{"formula": "AlKSiS4", "sg": "#82", "case": "calculated at 300 K", "xc": "r²SCAN+rVV10", "median speed of heat-carrying phonons along the lowest-κ direction [km/s]": 1.6, "median heat-carrier lifetime in the least thermally conductive direction [ps]": 1.1}
{"formula": "YPSe2S2", "sg": "#2", "case": "calculated at 300 K", "xc": "r²SCAN+rVV10", "median speed of heat-carrying phonons along the lowest-κ direction [km/s]": 1.1, "median heat-carrier lifetime in the least thermally conductive direction [ps]": 26}
{"formula": "BaB2C2", "sg": "#140", "case": "calculated at 600 K", "xc": "r2SCAN", "median vg (heat carriers, highest-κ direction) [km/s]": 6.5, "median phonon lifetime (heat-carrying modes, κ_max direction) [ps]": 1.4}
{"formula": "praseodymium pentaphosphide (PrP5)", "sg": "#11", "case": "calculated at 600 K", "xc": "r2SCAN", "median vg (heat carriers, highest-κ direction) [km/s]": 2.1, "median phonon lifetime (heat-carrying modes, κ_max direction) [ps]": 7.0}
{"formula": "SrSnSe3 (strontium tin selenide)", "sg": "#62", "case": "calculated at 600 K", "xc": "r²SCAN+rVV10", "median speed of heat-carrying phonons along the lowest-κ direction [km/s]": 1.6, "median heat-carrier lifetime in the least thermally conductive direction [ps]": 5.2}
{"formula": "Ba2Cu(BO3)2", "sg": "C2/m", "case": "at 300 K", "xc": "r2SCAN", "median speed of heat-carrying phonons along the lowest-κ direction [km/s]": 1.5, "median heat-carrier lifetime in the least thermally conductive direction [ps]": 7.0}
{"formula": "CuAu-ordered CuAlSe2", "sg": "P-4m2", "case": "at 300 K", "xc": "r²SCAN+rVV10", "median speed of heat-carrying phonons along the lowest-κ direction [km/s]": 1.3, "median heat-carrier lifetime in the least thermally conductive direction [ps]": 40}
{"formula": "CrAsSe3", "sg": "#62", "case": "calculated at 300 K", "xc": "r²SCAN+rVV10", "median vg (heat carriers, highest-κ direction) [km/s]": 1.6, "median phonon lifetime (heat-carrying modes, κ_max direction) [ps]": 7.7}
{"formula": "K2PdC2 (potassium palladium carbide)", "sg": "#164", "case": "calculated at 300 K", "xc": "r2SCAN", "median speed of heat-carrying phonons along the lowest-κ direction [km/s]": 1.5, "median heat-carrier lifetime in the least thermally conductive direction [ps]": 11}
{"formula": "AgAl5Se8", "sg": "P-42m", "case": "at 600 K", "xc": "r²SCAN+rVV10", "median speed of heat-carrying phonons along the lowest-κ direction [km/s]": 1.5, "median heat-carrier lifetime in the least thermally conductive direction [ps]": 24}
{"formula": "HfTeSe", "sg": "C2/m", "case": "at 300 K", "xc": "r²SCAN+rVV10", "median vg (heat carriers, highest-κ direction) [km/s]": 1.6, "median phonon lifetime (heat-carrying modes, κ_max direction) [ps]": 20}
{"formula": "RbLaSe4 (rubidium lanthanum selenide)", "sg": "#125", "case": "calculated at 300 K", "xc": "r²SCAN+rVV10", "median vg (heat carriers, highest-κ direction) [km/s]": 1.5, "median phonon lifetime (heat-carrying modes, κ_max direction) [ps]": 6.5}
{"formula": "Ge3SeS2", "sg": "#11", "case": "calculated at 300 K", "xc": "r²SCAN+rVV10", "median speed of heat-carrying phonons along the lowest-κ direction [km/s]": 1.5, "median heat-carrier lifetime in the least thermally conductive direction [ps]": 15}
{"formula": "CsSmCdTe3 (cesium samarium cadmium telluride)", "sg": "#63", "case": "calculated at 300 K", "xc": "r²SCAN+rVV10", "median speed of heat-carrying phonons along the lowest-κ direction [km/s]": 0.70, "median heat-carrier lifetime in the least thermally conductive direction [ps]": 14}
{"formula": "HfSnS4 (hafnium tin sulfide)", "sg": "#10", "case": "calculated at 300 K", "xc": "r²SCAN+rVV10", "median vg (heat carriers, highest-κ direction) [km/s]": 2.7, "median phonon lifetime (heat-carrying modes, κ_max direction) [ps]": 12}
{"formula": "P-copper tungsten sulfide", "case": "calculated at 300 K", "xc": "r²SCAN+rVV10", "median vg (heat carriers, highest-κ direction) [km/s]": 2.0, "median phonon lifetime (heat-carrying modes, κ_max direction) [ps]": 22}